Simulation summary

| compound | space group | case | method | remark | result | measured |
|---|---|---|---|---|---|---|
| trigonal GaInAg2O4 | P-3m1, No. 164 | n-type conduction | r2SCAN + SOC | The undoped crystal's own electrons and holes change the coefficient by 10 μV/K or more up to 10¹⁸ per cm³ at 900 K, and the second set's often at heavier doping and lower temperature too. Those values hang on the gap, and on giving electrons and holes the same relaxation time. r2SCAN usually makes a gap too narrow. HSE06 gives these bands a gap of 1.74 eV | thermopower at 300 K for a doping level of 1e+18 cm⁻³ -353 uV/K; thermopower at 300 K for a doping level of 1e+19 cm⁻³ -168 uV/K; thermopower at 300 K for a doping level of 1e+20 cm⁻³ -49 uV/K | - |
| tetragonal MoTi4C4 | I4/m, No. 87 | - | DFT (r2SCAN) | - | interband contribution to ε_2 at 3 eV 16; interband contribution to ε_2 at 5 eV 10 | - |
| triclinic In2ZnTeS3 | P1, No. 1 | - | DFT (r2SCAN) | signs depend on the cell's orientation | second-order NLO tensor element d14 32.2 pm/V; second-order NLO tensor element d11 9.71 pm/V; second-order NLO tensor element d22 8.83 pm/V; second-order NLO tensor element d12 8.26 pm/V; second-order NLO tensor element d23 7.54 pm/V; second-order NLO tensor element d32 4.04 pm/V | - |
| tetragonal WC | I41md, No. 109 | - | DFT (r2SCAN) | - | magnetization M 0.0 μB per atom | - |
| F-43m GaN(111)A on F-43m BP(111)B, fit 3 | - | - | hybrid DFT (HSE06) | not checked against measurements | valence band discontinuity ΔE_v (positive if higher in GaN) -1.81 eV; conduction band discontinuity ΔE_c (positive if higher in GaN) -0.74 eV | - |
| Mg5SeS4 | R-3m | - | HSE06+D3 | - | magnetization M 0.0 μB per atom | - |
| NbRuPd | C2/m | - | DFT (r2SCAN) | - | L* value 82; redness (a*) 1; CIELAB b* 1; chroma C* 1 | - |
| orthorhombic Bi2AlNaCs2 | Ibam, No. 72 | - | r2SCAN+rVV10 | - | conduction-band effective mass along c 0.11 m0; effective mass of electrons along the crystallographic a axis 0.13 m0; effective electron mass in the b direction 0.16 m0 | - |
| tetragonal Ru3MoV2 | P4/mmm, No. 123 | (110) face, 8.2 Å film | DFT-PBEsol | - | E_surf 2.9 J/m2 | - |
| tetragonal C12H36Cl2MoP4 | I-42m, No. 121 | - | r2SCAN+rVV10 | - | Bader partial charge averaged over Mo sites 1.11 e; Bader partial charge averaged over C sites -0.64 e; Bader partial charge averaged over P sites 1.68 e; Bader partial charge averaged over H sites 0.04 e; Bader partial charge averaged over Cl sites -0.69 e | - |
| Cu2InCrO4 | P-3m1 | - | r2SCAN+U | - | max. phonon frequency 736 cm^-1; mean phonon frequency 340 cm^-1; Debye temperature from the first moment of the phonon density of states 653 K; largest phonon band gap 63 cm^-1; zero-point energy (ZPE) 63.3 meV per atom; specific heat at constant volume at 298 K 0.433 J/(g K) | - |
| monoclinic AgTeF5 | C2/c, No. 15 | - | DFT (r2SCAN) | - | nearest-neighbour Te–F distance 2.03 Å; nearest-neighbour Ag–F distance 2.32 Å | - |
| tetragonal Pt4Pd8Ca | I4/mmm, No. 139 | - | DFT (r2SCAN) | - | unscreened free-carrier plasma energy ħω_p 3.99 eV; lowest principal unscreened plasma frequency 3.47 eV; lowest-energy plasmon 7.87 eV; negative of the ratio of the real to the imaginary part of the permittivity at 633 nm 0.66; solar absorptivity of the opaque material 29 %; daylight transmittance of a 10 nm film 24 % | - |
| monoclinic Mn2La2C3 | C2/m, No. 12 | - | DFT (r2SCAN) | - | volume 15 Å3/atom | - |
| TiV3O8 | P1 | - | r2SCAN+U | - | effective electron mass at 23° to the a* axis 2.2 m0; electron m* at 16° relative to [1−1−1] 2.7 m0; electron m* at 22° relative to [11−1] 18 m0 | - |
| chalcopyrite AlCuTe2 | - | - | r2SCAN and r2SCAN+rVV10 | - | ordinary refractive index 2.937; refractive index n_c (E ∥ c) 2.924 | refractive index 3.3 (chalcopyrite) |
| rhombohedral AgTlNa2Br6 | R3, No. 146 | - | r2SCAN+rVV10 | - | effective mass of conduction electrons within the a–b plane 0.56 m0; conduction-band effective mass along c 0.42 m0 | - |
| HfOsGe | P-62m | - | DFT (r2SCAN) | - | Drude plasma frequency 4.16 eV; Fermi-surface rms average of v_F 5.30 ×10⁵ m/s; resistivity–mean free path product (ρλ) 16.2 ×10⁻¹⁶ Ω m²; smallest principal plasma frequency 2.32 eV; ω_p,max 6.41 eV; ρλ product along the best axis 7.44 ×10⁻¹⁶ Ω m² | - |
| tetragonal Bi2ErO4Cl | P4/mmm, No. 123 | - | DFT (r2SCAN) | 4f levels left out | distance to the convex hull 0.0 meV per atom; ρ 8.61 g/cc; formation energy with SOC -2.170 eV/atom | - |
| ScNbPt2Sn2 | Pmn21 | - | DFT (r2SCAN) | without LO-TO splitting | highest optical phonon frequency at Γ 262 cm^-1 | - |
| AuRhO2 | P63/mmc | at 300 K | DFT (r2SCAN) | - | cubic-to-harmonic force ratio in percent at classical thermal displacements 14; four-phonon percentage of the total scattering rate of heat-carrying phonons 11; percentage contribution of tunneling to thermal conductivity 0.00 | - |
| monoclinic Ge5Se4S | C2/m, No. 12 | - | DFT (r2SCAN) | - | heat of formation -0.1 eV/atom | - |
| tetragonal GaInK2O4 | I-4, No. 82 | - | DFT (r2SCAN) | - | m*_DOS (electrons) 0.40 m0; effective DOS N_c (T = 300 K) 6.3e+18 per cm³; splitting between the lowest and second-lowest conduction bands 4.06 eV; hole effective mass 2.6 m0; DOS effective mass m*_DOS (holes) 2.6 m0; N_V (300 K) 1.1e+20 per cm³ | - |
| cubic KPCl6 | F-43m, No. 216 | - | r2SCAN+rVV10 | - | nearest-neighbour P–Cl distance 2.16 Å; nearest-neighbour K–Cl distance 3.35 Å | - |
| tetragonal MgB2Se4 | I4/m, No. 87 | - | LMBJ | - | theoretical bandgap 2.1 eV | - |
| rhombohedral SnCsF3 | R3c, No. 161 | - | G0W0+BSE | - | E_B of the lowest-lying direct exciton 1.018 eV; energy of the lowest optically active exciton 5.198 eV; BSE refractive index at 589 nm 1.710 | - |
| trigonal AlNi2Si2 | P-3m1, No. 164 | - | DFT (r2SCAN) | metallic, and in good metals electrons carry most of the heat | K/μ 2.67; longitudinal sound velocity v_L 6.92 km s⁻¹; shear wave velocity 3.46 km s⁻¹; average speed of sound 3.88 km s⁻¹; Debye temperature (Θ_D) 498 K; glass limit of κ_lat 1.4 W/m·K | - |
| hexagonal Zn3Hf | P63/mmc, No. 194 | (0001) face | DFT (r2SCAN) | - | E_surf 1.6 J/m2 | - |
| orthorhombic In2SrO4 | Pnma, No. 62 | (100) face | DFT (r2SCAN) | - | E_surf 1.2 J/m2 | - |
| tetragonal Sn4AgPd3La2 | P-4m2, No. 115 | - | DFT (r2SCAN) | - | Drude plasma frequency 4.76 eV; Fermi-surface rms average of v_F 6.89 ×10⁵ m/s; resistivity–mean free path product (ρλ) 15.2 ×10⁻¹⁶ Ω m²; smallest principal plasma frequency 4.03 eV; ω_p,max 5.09 eV; ρλ product along the best axis 13.2 ×10⁻¹⁶ Ω m² | - |
| orthorhombic Ga2PbO4 | Ama2, No. 40 | - | DFT (r2SCAN) | - | magnetization M 0.0 μB per atom | - |
| trigonal Ga2In2PSb3 | P3m1, No. 156 | at 6 GPa | PET-OMAD-S (machine-learned potential) | - | volume 26 Å3/atom | - |